According to r2SCAN meta-GGA, a substitutional Al impurity at the Zr site paired with a substitutional Sc impurity at the Hf site in ordered Hf$_{0.5}$Zr$_{0.5}$O$_2$ (Pc) (alloy with ordered site occupancy) (remark: the host may rearrange around Al_Zr–Sc_Hf(0); Al_Zr–Sc_Hf can rearrange into a lower defect) has a metastable trap level E$_t$ − E$_v$ (0/+) of -0.28 eV and a metastable trap level E$_t$ − E$_v$ (-/0) of 0.67 eV.
According to HSE06 hybrid DFT, a substitutional O impurity at the N site paired with a substitutional Si impurity at the Al site in w-AlN has a metastable trap level E$_t$ − E$_v$ (+/2+) of 4.01 eV, a metastable trap depth E$_c$ − E$_t$ (+/2+) of 1.59 eV, a metastable trap level E$_t$ − E$_v$ (0/+) of 3.63 eV and a metastable trap depth E$_c$ − E$_t$ (0/+) of 1.97 eV.
According to PBE0, a Sc monovacancy in cubic Sc$_2$O$_3$ (Ia$\bar{3}$) has a metastable trap level E$_t$ − E$_v$ (-/0) of 2.39 eV, a metastable trap level E$_t$ − E$_v$ (2-/-) of 2.22 eV and a metastable trap level E$_t$ − E$_v$ (3-/2-) of 1.85 eV.
At the HSE06 hybrid DFT level, S on O's site next to S on O's site in monoclinic HfO2 (P21/c) (remark: a level of S_O–S_O may be missing) shows a metastable trap level E$_t$ − E$_v$ (+/2+) of 2.66 eV, a metastable trap depth E$_c$ − E$_t$ (+/2+) of 3.03 eV, a metastable trap level E$_t$ − E$_v$ (0/+) of 2.26 eV and a metastable trap depth E$_c$ − E$_t$ (0/+) of 3.43 eV.
According to HSE06 hybrid DFT, a substitutional F impurity at the O site paired with a substitutional N impurity at the O site in tetragonal rutile SnO$_2$ has a metastable trap level E$_t$ − E$_v$ (3+/4+) of 0.45 eV, a metastable trap depth E$_c$ − E$_t$ (3+/4+) of 2.39 eV, a metastable trap level E$_t$ − E$_v$ (2+/3+) of 0.85 eV and a metastable trap depth E$_c$ − E$_t$ (2+/3+) of 1.99 eV.
At the HSE06 hybrid DFT level, a substitutional Be impurity at the Ga site paired with a Ga monovacancy in beta-Ga$_2$O$_3$ (remark: Be_Ga–v_Ga(0) can rearrange into a lower defect; Be_Ga–v_Ga can rearrange into a lower defect) shows a metastable trap level E$_t$ − E$_v$ (-/0) of 1.72 eV and a metastable trap depth E$_c$ − E$_t$ (-/0) of 2.46 eV.